crystal; symmetry; method; result; expt.
Al2GdSi2; P-3m1, #164; DFT (r2SCAN); "shear modulus 44.4 GPa; Young's modulus 113 GPa; Poisson ratio 0.27; density 4.38 g/cm³; hydrostatic bulk modulus 81.4 GPa; universal anisotropy index 0.66"; -
Pt2Rh; Immm, #71; DFT (r2SCAN); "shear modulus 98.5 GPa; Young's modulus 261 GPa; Poisson ratio 0.32; density 18.3 g/cm³; hydrostatic bulk modulus 246 GPa; universal anisotropy index 0.56"; -
BaAg4Ga2; Cmmm; DFT (r2SCAN); "shear modulus 24 GPa; Young's modulus 65 GPa"; -
LaPt2O4; I41/a; DFT (r2SCAN); "shear modulus 40 GPa; Young's modulus 110 GPa"; -
AlZrY2N; P4/mmm, #123; DFT (r2SCAN); "shear modulus 73.1 GPa; Young's modulus 179 GPa; Poisson ratio 0.22; density 5.09 g/cm³; hydrostatic bulk modulus 107 GPa; universal anisotropy index 0.13"; -
Ge3TeSe2; Pnma, #62; r2SCAN+rVV10; "shear modulus 17 GPa; Young's modulus 41 GPa"; -
Ru2MnSc; P4/mmm, #123; DFT (r2SCAN); "shear modulus 86.1 GPa; Young's modulus 221 GPa; Poisson ratio 0.28; density 8.48 g/cm³; hydrostatic bulk modulus 168 GPa; universal anisotropy index 0.13"; -
Mn2AgGeTe4; I-42m, #121; r2SCAN+rVV10; "shear modulus 10.6 GPa; Young's modulus 29.2 GPa; Poisson ratio 0.38; density 5.32 g/cm³; hydrostatic bulk modulus 42.0 GPa; universal anisotropy index 0.47"; -
Pb2TlSe3; P-3m1, #164; r2SCAN+rVV10; "shear modulus 16 GPa; Young's modulus 43 GPa"; -
SrBi2Se4; R-3m; r2SCAN+rVV10; "shear modulus 21.6 GPa; Young's modulus 54.0 GPa; Poisson ratio 0.25; density 6.60 g/cm³; hydrostatic bulk modulus 34.2 GPa; universal anisotropy index 1.3"; -
CuAsSe; Pbcn, #60; DFT (r2SCAN); "shear modulus 28.6 GPa; Young's modulus 75.3 GPa; Poisson ratio 0.32; density 5.62 g/cm³; hydrostatic bulk modulus 67.8 GPa; universal anisotropy index 0.34"; density 5.5 g/cm³ (single crystal, measured density)
Ga7Ag2Pd2; C2/m, #12; DFT (r2SCAN); "shear modulus 27.8 GPa; Young's modulus 76.1 GPa; Poisson ratio 0.37; density 8.39 g/cm³; hydrostatic bulk modulus 93.7 GPa; universal anisotropy index 1.3"; -
CuPtAsS2; Cmc21; DFT (r2SCAN); "shear modulus 52.6 GPa; Young's modulus 138 GPa; Poisson ratio 0.31; density 7.55 g/cm³; hydrostatic bulk modulus 119 GPa; universal anisotropy index 0.46"; CuPtAsS2 (daomanite, Ama2): density 7.57 g/cm³
CoSeO4·5H2O; P-1, #2; r2SCAN+U+rVV10; "shear modulus 17.2 GPa; Young's modulus 45.0 GPa; Poisson ratio 0.31; density 2.63 g/cm³; hydrostatic bulk modulus 37.6 GPa; universal anisotropy index 0.53"; density 2.51 g/cm³ (triclinic, 298 K)
In3SbTe2; Immm; r2SCAN+rVV10; "shear modulus 26.5 GPa; Young's modulus 68.3 GPa; Poisson ratio 0.29; density 6.92 g/cm³; hydrostatic bulk modulus 53.5 GPa; universal anisotropy index 0.40"; -
CuMn2O6; P-31m; r2SCAN+U; "shear modulus 77 GPa; Young's modulus 199 GPa"; -
AlZnCa; Imm2, #44; DFT (r2SCAN); "shear modulus 39.8 GPa; Young's modulus 95.3 GPa; Poisson ratio 0.20; density 3.40 g/cm³; hydrostatic bulk modulus 52.4 GPa; universal anisotropy index 0.23"; -
NbSrBaO4; I4mm, #107; DFT (r2SCAN); "shear modulus 61.0 GPa; Young's modulus 158 GPa; Poisson ratio 0.30; density 5.90 g/cm³; hydrostatic bulk modulus 131 GPa; universal anisotropy index 0.36"; -
AgPt4La2Si3; P-4m2, #115; DFT (r2SCAN); "shear modulus 31.7 GPa; Young's modulus 88.6 GPa; Poisson ratio 0.40; density 10.9 g/cm³; hydrostatic bulk modulus 144 GPa; universal anisotropy index 1.7"; -
ScCoNiSn; F-43m; DFT (r2SCAN); "shear modulus 77.4 GPa; Young's modulus 195 GPa; Poisson ratio 0.26; density 7.69 g/cm³; hydrostatic bulk modulus 133 GPa; universal anisotropy index 0.45"; -
Ta6SnSb; Pm-3; DFT (r2SCAN); "shear modulus 72.5 GPa; Young's modulus 194 GPa; Poisson ratio 0.34; density 14.9 g/cm³; hydrostatic bulk modulus 196 GPa; universal anisotropy index 1.1"; -
MnCr5Ta6; Immm, #71; DFT (r2SCAN); "shear modulus 86.7 GPa; Young's modulus 229 GPa; Poisson ratio 0.32; density 13.2 g/cm³; hydrostatic bulk modulus 212 GPa; universal anisotropy index 0.44"; -
Cu7Sc2; R-3m, #166; DFT (r2SCAN); "shear modulus 49.6 GPa; Young's modulus 132 GPa; Poisson ratio 0.33; density 7.05 g/cm³; hydrostatic bulk modulus 128 GPa; universal anisotropy index 0.11"; -
Zn3Pd2Co; P4/mmm, #123; DFT-PBEsol; "shear modulus 65 GPa; Young's modulus 174 GPa"; -